Simulation summary

| Compound | Space group | Functional | Result |
|---|---|---|---|
| KLaTe2 | #166 | r2SCAN and r2SCAN+rVV10 | high-frequency dielectric constant 5.66; ionic dielectric constant ε_ion 5.95; real part of the refractive index 2.38; birefringence magnitude 0.349; reflectance R (hν < E_g) 0.167; electronic polarizability α_e 22.3 Å³ per formula unit |
| TiF3 (titanium(III) fluoride) | #15 | HSE06 hybrid DFT | high-frequency dielectric constant 2.36; real part of the refractive index 1.54; birefringence magnitude 0.023; reflectance R (hν < E_g) 0.045; electronic polarizability α_e 4.12 Å³ per formula unit |
| Ga2Al2GeO8 | #12 | r2SCAN meta-GGA | high-frequency dielectric constant 3.31; ionic dielectric constant ε_ion 5.67; real part of the refractive index 1.82; birefringence magnitude 0.061; reflectance R (hν < E_g) 0.085; electronic polarizability α_e 13.9 Å³ per formula unit |
| olivine-type Ca2GeS4 | - | r2SCAN and r2SCAN+rVV10 | high-frequency dielectric constant 4.33; ionic dielectric constant ε_ion 3.57; real part of the refractive index 2.08; birefringence magnitude 0.100; reflectance R (hν < E_g) 0.123; electronic polarizability α_e 22.0 Å³ per formula unit |